Calculated properties

K₂NiZr₂F₁₂·6H₂O(100) slab (P2₁/c), terminated by F over H
functional: r²SCAN+U
tensile surface stress averaged over directions: 0.1 N/m

hcp Ag (P63/mmc), (10-11) surface, ending in Ag over Ag
functional: DFT-r2SCAN
tensile surface stress averaged over directions: 1.1 N/m

Ba₃Au₄Ga₄(010) slab (Immm), terminated by Ba₃Au₄Ga₄ over Ba₃Au₄Ga₄
functional: DFT-r2SCAN
tensile surface stress averaged over directions: 0.5 N/m

Ag₂BeSiS₄(110) slab (I4̄), terminated by half a layer of AgBe over S
functional: DFT-r2SCAN
tensile surface stress averaged over directions: -0.1 N/m

MgTa2O6 (P42/mnm), (110) surface, ending in 2 O over O
functional: DFT-r2SCAN
tensile surface stress averaged over directions: 0.6 N/m

MnNi₅(010) slab (Cmmm), terminated by 2 Ni over MnNi
functional: DFT-r2SCAN
tensile surface stress averaged over directions: 2.0 N/m

Pt2CuZn (I4/mmm), (101) surface, ending in half a plane of Zn over Pt
functional: DFT-r2SCAN
tensile surface stress averaged over directions: 1.9 N/m

fluorite-type PtGa₂(110) slab, terminated by half a layer of PtGa₂ over PtGa₂
functional: DFT-r2SCAN
tensile surface stress averaged over directions: 0.6 N/m

BaAl₂Si₂(010) slab (Cmcm), terminated by Ba over 2 Al
functional: DFT-r2SCAN
tensile surface stress averaged over directions: 0.2 N/m

CuAl(001) slab (C2/m), terminated by Al over Cu
functional: DFT-r2SCAN
tensile surface stress averaged over directions: 3.1 N/m

Ni2SnP (Pnma), (201) surface, ending in Sn over Ni
functional: DFT-r2SCAN
tensile surface stress averaged over directions: 2.7 N/m

michenerite (BiPdTe), (100) surface plane, terminated by BiTe over 2 Pd
functional: r²SCAN+rVV10
tensile surface stress averaged over directions: 0.9 N/m

NbCoRuZn(110) slab (F4̄3m), terminated by NbCoRuZn over NbCoRuZn
functional: DFT-r2SCAN
tensile surface stress averaged over directions: 2.9 N/m

Mn₅Fe(010) slab (Cmmm), terminated by 2 Mn over MnFe
functional: DFT-r2SCAN
tensile surface stress averaged over directions: 0.0 N/m

Chevrel-phase YbMo₆S₈(101̄1) slab, terminated by half a layer of Yb over S
functional: DFT-r2SCAN
tensile surface stress averaged over directions: -1.6 N/m

Cd₂Ge₂As₃P(100) slab (C2), terminated by half a layer of As over CdGe
functional: r²SCAN+rVV10
tensile surface stress averaged over directions: 1.3 N/m

Sr₂BiGeS₅(010) slab (Cmc2₁), terminated by S over Bi
functional: r²SCAN+rVV10
tensile surface stress averaged over directions: 0.8 N/m

ScHf3S6 (C2/m), (001) surface, ending in half a plane of Hf over 3 S
functional: DFT-r2SCAN
tensile surface stress averaged over directions: -0.6 N/m

Ni3Pd7 (C2/m), (510) surface, ending in Ni3Pd7 over Ni3Pd7
functional: DFT-r2SCAN
tensile surface stress averaged over directions: 2.1 N/m

V₂Se₉(010) slab (C2/c), terminated by 3 Se over 2 Se
functional: r²SCAN+rVV10
tensile surface stress averaged over directions: 0.0 N/m

CaMn₂P₂(103) slab (I4/mmm), terminated by Mn over P
functional: DFT-r2SCAN
tensile surface stress averaged over directions: 1.5 N/m

ThCr2B6 (Immm), (121) surface, ending in 2 B over CrB
functional: DFT-r2SCAN
tensile surface stress averaged over directions: 2.6 N/m

YVB₄(100) slab (Pbam), terminated by B (out of YVB₂) over B, YVB (out of YVB₂) and B
functional: DFT-r2SCAN
tensile surface stress averaged over directions: 0.3 N/m

Ag₃F₈(101̄) slab (P2₁/c), terminated by AgF₃ over half a layer of F and Ag
functional: DFT-r2SCAN
tensile surface stress averaged over directions: -0.1 N/m

Cu₆SnWS₈(110) slab (F4̄3m), terminated by half a layer of Cu₄S₄ over Cu₂SnWS₄
functional: DFT-r2SCAN
tensile surface stress averaged over directions: -0.1 N/m

TaFe2 (P63/mmc), (10-10) surface, ending in half a plane of Fe over 2 Fe and Ta2Fe
functional: DFT-r2SCAN
tensile surface stress averaged over directions: 2.4 N/m

Sr₂MgH₆(0001) slab (P3̄m1), terminated by Sr over 3 H
functional: DFT-r2SCAN
tensile surface stress averaged over directions: 0.3 N/m

Hf₆InN(112̄0) slab (R3̄), terminated by Hf over Hf and Hf
functional: DFT-r2SCAN
tensile surface stress averaged over directions: 0.8 N/m

AlTi₂O₅(001) slab (Cmcm), terminated by half a layer of AlO over O
functional: DFT-r2SCAN
tensile surface stress averaged over directions: 1.1 N/m

YMg4Cu (Cmmm), (110) surface, ending in half a plane of Mg over Mg and Mg
functional: DFT-r2SCAN
tensile surface stress averaged over directions: 0.2 N/m

La2ZnIrO6 (P21/c), (11-3) surface, ending in O over 3 O
functional: DFT-r2SCAN
tensile surface stress averaged over directions: 1.9 N/m

NaMn(CN)₃(112̄0) slab (R3̄), terminated by N (out of CN₂) over C, N, CN (out of CN₂), C, Na₂Mn₂, C and CN₂
functional: DFT-r2SCAN
tensile surface stress averaged over directions: 0.3 N/m